compound, symmetry, theory, electron effective mass [m₀]
Ag2Sc2NpSe6, C2/m, r2SCAN+rVV10, 5.60